SrCdO2 (space group P4/mmm) was studied in MACE-MPA-0 (machine-learned potential), where its volume of the unit cell equals 62.30 Å³, its number of atoms in the cell equals 4 and its volume per atom equals 15.57 Å³.

Within DFT (LDA), LiInO2 (space group P6_3/mmc, no. 194) is found to have a volume of the unit cell (8 atoms) of 104.8 Å³.

Hg3Ga3Sb2AsTe3 (space group Cm, no. 8) was studied in DFT-PBEsol (remark: doubtful: it relaxed to a cell whose proportions differ from the given one's by over 8%), where its volume of the unit cell (24 atoms) equals 724.5 Å³.

Within DFT-r2SCAN, gamma-MoC (space group P-6m2, no. 187) is found to have a volume of the unit cell of 20.75 Å³ and a number of formula units Z of 1.

Within DFT-r2SCAN, CuPt-ordered Ga2AsP (space group R3m) is found to have a volume of the unit cell (hexagonal axes) of 257.6 Å³, a number of formula units Z of 3 and a volume per atom of 21.47 Å³.

Within MACE-MPA-0 (machine-learned potential), Ti2PdZn (space group P4/mmm, no. 123) is found to have a volume of the unit cell of 63.00 Å³, a number of atoms in the cell of 4 and a volume per atom of 15.75 Å³.

Within r2SCAN+rVV10, Sr2Cu2ZnO2S2 (space group I4/mmm) is found to have a volume of the unit cell (18 atoms) of 279.0 Å³ and a volume per atom of 15.50 Å³.

Cs2Pb2Cl3Br3 (space group Pmmm) was studied in PET-MAD-S 1.6 (machine-learned potential), where its volume of the unit cell equals 391.9 Å³ and its number of formula units Z equals 1.

Within r2SCAN-L, ScGa2Al2 (space group I4/mmm, no. 139) is found to have a volume of the unit cell (10 atoms) of 177.3 Å³.

Within DFT-PBEsol, PdCu2Sn2 (space group P-6m2) is found to have a volume of the unit cell (5 atoms) of 88.42 Å³.

Mo2IrCo (space group P4/mmm) was studied in DFT-PBEsol, where its volume of the unit cell (4 atoms) equals 54.24 Å³.

FePd8CuNi (space group Cm) was studied in EAM (force field), where its volume of the unit cell (22 atoms) equals 307.6 Å³.

VMo4 (space group R-3m, no. 166) was studied in DFT-r2SCAN, where its volume of the unit cell (hexagonal axes) equals 226.9 Å³ and its number of atoms in the cell equals 15.

FeCoPd (space group I4mm, no. 107) was studied in DFT-PBEsol, where its volume of the unit cell equals 74.31 Å³ and its number of atoms in the cell equals 6.

Within DFT-r2SCAN, V4WRu (space group P4/mmm, no. 123) is found to have a volume of the unit cell of 81.64 Å³, a number of formula units Z of 1 and a volume per atom of 13.61 Å³.

Sr3PbO (space group P6_3/mmc, no. 194) was studied in DFT-r2SCAN, where its volume of the unit cell equals 284.3 Å³ and its number of atoms in the cell equals 10.

Within PET-OMat-S (machine-learned potential), ZnAl2S4 (space group P-42m, no. 111) is found to have a volume of the unit cell (Z = 1) of 147.0 Å³.

Co2NiAgAl4 (space group Pmm2) was studied in HISS (remark: doubtful), where its volume of the unit cell (Z = 1) equals 103.7 Å³.

Within optB88-vdW, Li2YRhO4 (space group P2/m, no. 10) is found to have a volume of the unit cell (8 atoms) of 86.39 Å³.

Sm6Co2Sn (space group Immm, no. 71) was studied in DFT-PBE, where its volume of the unit cell equals 964.8 Å³ and its number of formula units Z equals 4.

SbH4Br (space group P4/nmm) was studied in vdW-DF3-opt2, where its volume of the unit cell equals 176.3 Å³, its number of atoms in the cell equals 12 and its volume per atom equals 14.70 Å³.

Pb4Mg2Se5Te (space group P-3m1, no. 164) was studied in DFT-r2SCAN, where its volume of the unit cell (12 atoms) equals 329.2 Å³.

Rh3Zn2Sb (space group P-3m1) was studied in BEEF-vdW, where its volume of the unit cell (6 atoms) equals 91.00 Å³.

ZrSnO4 (space group C2, no. 5) was studied in SevenNet-0 (machine-learned potential), where its volume of the unit cell equals 637.9 Å³, its number of formula units Z equals 4 and its volume per atom equals 26.58 Å³.